Formula & Space group & Case & Theory & Remark & Result \\
\hline
Cu3 Na1 O12 Ti4 & Im-3 & - & r²SCAN & - & E$_f$ -2.37 eV atom⁻¹ \\
Ge1 Si1 & Cm & fixed SiSn cell & LDA & - & N(E) within ~0.4 eV of E$_F$ 0.092 states/eV per atom \\
Cs3 H6 K2 Rb1 & C2/m & - & r2SCAN+rVV10 & - & distance between the nearest potassium and hydrogen atoms 2.86 angstrom; distance between the nearest rubidium and hydrogen atoms 2.94 angstrom; distance between the nearest cesium and hydrogen atoms 3.06 angstrom \\
Mo1 Ta3 Zr2 & R-3m & - & r²SCAN & - & density of states at the Fermi energy 1.25 per eV per atom \\
Co2 Hf3 & Immm & - & r²SCAN & - & shortest Co–Co bond length 2.39 angstrom; distance between the nearest hafnium and cobalt atoms 2.50 angstrom \\
Al2 Ba1 Si2 & I4/mmm & hole carriers & r2SCAN+SOC & The undoped crystal's own electrons and holes change the coefficient by 10 μV/K or more up to 10²¹ per cm³ at 300 K, up to 10²¹ at 600 K and up to 10²¹ at 900 K, and the second set's often at heavier doping and lower temperature too. Those values hang on the overlap, and on giving electrons and holes the same relaxation time. r2SCAN can close a real gap. HSE06 gives these bands no gap & Seebeck coefficient (1e+18 cm⁻³ doping, 600 K) 2 μV/K; Seebeck coefficient (1e+19 cm⁻³ doping, 600 K) 2 μV/K; Seebeck coefficient (1e+20 cm⁻³ doping, 600 K) 2 μV/K; Seebeck coefficient (1e+21 cm⁻³ doping, 600 K) 2 μV/K \\
C1 S3 Sc8 Te3 & R-3m & - & r²SCAN & - & atomic volume 21.8 Å³/atom \\
Ba1 Fe2 O12 Se4 & P2/c & - & HSE06 & - & computed band gap 3.51 eV \\
Bi2 O2 Sr2 Te3 & C2/m & - & r2SCAN+rVV10 & without LO-TO splitting & highest phonon wavenumber at q = 0 (without LO–TO splitting) 516 cm⁻¹ \\
Sr13Al6Si8O & C2/m & (001) surface, ending in half a plane of SrO over Si & r²SCAN & - & E$_{vac}$ − E$_F$ 2.94 eV \\
Cl4 Cr1 F2 Rb2 & Fmmm & - & r2SCAN+SOC & - & Cr orbital moment for magnetization along the b axis -0.037 Bohr magnetons \\
KInS2 & C2/c & - & RPBE & - & E$_f$ -0.93 eV atom⁻¹ \\